Simulation summary

Y2Ni2In (No. 71) was studied in r2SCAN meta-GGA, where its net magnetic moment equals 0.00 μB/formula unit. Co3Al (No. 225) was studied in WC, where its net magnetic moment equals 3.93 μB/formula unit. Within r2SCAN+rVV10, InGa3Sb4 (No. 215) is found to have a net magnetic moment of 0.00 μB/formula unit. Within DFT (PBE), BaF (Fm-3m) is found to have a net magnetic moment of 0.6 μB/formula unit. Within DFT (PBEsol), Gd4Fe3CoSi4 (No. 121) (remark: another spin order may be lower) is found to have a net magnetic moment of 28.93 μB/formula unit. Within r2SCAN+rVV10, CaHg2Bi (No. 139) is found to have a net magnetic moment of 0.00 μB/formula unit. Cu3SbSe4 (No. 121) was studied in r2SCAN+rVV10, where its net magnetic moment equals 0.00 μB/formula unit. Within DFT (PBEsol), BaAuNiF6 (No. 5) (remark: doubtful: the cells may be in different spin or electronic states, so their differences needn't come from the stated change; another spin order may be lower) is found to have a net magnetic moment of 1.01 μB/formula unit. Within r2SCAN meta-GGA, TlSmF4 (No. 62) (remark: 4f moments left out) is found to have a net magnetic moment of 0.00 μB/formula unit. Within r2SCAN meta-GGA, KFe(CO3)2 (No. 205) is found to have a net magnetic moment of 0.00 μB/formula unit. LiLaIrO5 (No. 2) was studied in r2SCAN meta-GGA, where its net magnetic moment equals 0.00 μB/formula unit. Within r2SCAN meta-GGA, NaCuTe (P4/nmm) is found to have a net magnetic moment of 0.00 μB/formula unit.